Calculated properties

formula & space group & case & functional & remark & result \\
\hline
K2NiO2 & Pa-3 & - & r2SCAN+U & - & ρ 2.38 g cm⁻³; energy above the convex hull of competing phases 104 meV atom⁻¹ \\
Hg2B & P-3m1 & - & PBEsol & - & ρ 12.95 g cm⁻³; ⟨d_NN⟩ 2.563 angstrom; a-axis length 3.046 angstrom; unit cell dimension c 13.15 angstrom; average first-shell bond length around the Hg site 3.098 angstrom \\
Sc2RuCu & P4/mmm & - & r2SCAN+rVV10 & - & ρ 6.39 g cm⁻³; energy above the convex hull of competing phases -13 meV atom⁻¹; energy of cohesion 5.29 eV atom⁻¹; DOS(E_F) 0.61 per eV per atom \\
a-SiZrAlOxNy (Si:Zr:Al = 56:24:20, O:N = 50:50) & - & - & r2SCAN+rVV10 & a learned potential made the glass & mass density 3.66 g cm⁻³ \\
Ca2SBr2 & P-3m1 & - & r2SCAN+rVV10 & - & ρ 3.21 g cm⁻³; energy above the convex hull of competing phases 9 meV atom⁻¹; energy of cohesion 4.46 eV atom⁻¹ \\
a-La0.31Te0.69O1.845 & - & - & r2SCAN+rVV10 & a learned potential made the glass & mass density 5.63 g cm⁻³ \\
Ba3Ca5Si4 & Pm & - & r2SCAN & - & ρ 3.15 g cm⁻³; energy of cohesion 3.46 eV atom⁻¹ \\
NdOBr & P4/nmm & - & r2SCAN & - & ρ 6.05 g cm⁻³; energy above the convex hull of competing phases -137 meV atom⁻¹ \\
LaAgAlIn & F-43m & - & r2SCAN & - & ρ 6.916 g cm⁻³; ⟨d_NN⟩ 3.118 angstrom; a-axis length 7.200 angstrom; average of the 8 shortest interatomic distances from the Al site 3.118 angstrom \\
CsZr9Se12 & P-62m & no spin & r2SCAN & - & ρ 5.54 g cm⁻³; energy of cohesion 5.27 eV atom⁻¹; DOS(E_F) 1.017 per eV per atom \\
ScTe3 & P21/m & - & vdW-DF-cx & - & ρ 6.26 g cm⁻³; energy above the convex hull of competing phases 60 meV atom⁻¹; DOS(E_F) 0.37 per eV per atom \\
TaCo2Al & Fm-3m & -2% biaxial strain in the (110) plane & PBEsol & - & ρ 10.88 g cm⁻³; ⟨d_NN⟩ 2.496 angstrom; smallest first-neighbour distance of cobalt 2.493 angstrom; largest Co–ligand distance in the first coordination shell 2.563 angstrom; lattice strain Δd/d_0 of the (110) planes 1.506 % \\